ordered Mg0.4Cd0.6Te0.2S0.8 [I-4m2, #119] was studied in AMSET without the carriers' screening of phonons (r²SCAN's bands fitted to HSE06's, with spin-orbit coupling), where its fraction of hole scattering due to polar phonons in the pure crystal at 600 K equals 83 %, its AMSET peak σS² along the most favorable axis divided by σS² along the least favorable axis at equal p-type doping and 600 K equals 1000, its AMSET best-axis power factor S²σ at optimal hole doping at 600 K equals 18.9 μW/(cm K²), its AMSET-predicted p-type electrical conductivity at a carrier density of 10¹⁹ cm⁻³ and T = 600 K equals 10 S/cm and its hole drift mobility μ computed using AMSET at a carrier density of 10¹⁹ cm⁻³ and 600 K equals 6 cm²/(V s).